Simulation summary

compound, space group, method, result
YIr2Ga3, Cmcm, r2SCAN, reflectivity (450 nm) 40 %; reflectivity (550 nm) 52 %; reflectivity (633 nm) 55 %; reflectivity (650 nm) 56 %
Gd3Mg2Sb3O14, R-3m, r2SCAN, EFG Vzz (Gd) -14.7 ×10²¹ V/m²; η of the EFG at Gd 0.69; size of the Gd NMR quadrupolar coupling CQ 450 MHz; highest Gd NQR frequency 242 MHz; EFG Vzz (Sb) -15.4 ×10²¹ V/m²; η of the EFG at Sb 0.23